Calculated properties

Compound, Symmetry, Functional, K0 [GPa]
Be₂(BO₃)Br, #167, r2SCAN meta-GGA, 94
BaGaGeH, #156, DFT (PBEsol), 50
ordered In₀.₅Al₀.₅P, #115, DFT (PBEsol), 76
PbSbO₂Br, #63, r2SCAN+rVV10, 56
LiPaN₂, #141, r2SCAN meta-GGA, 168
TiMo, Pm-3m, EAM (force field), 178
TiSi, #225, DFT-LDA, 130
Mo₃Ni, #221, EAM (force field), 106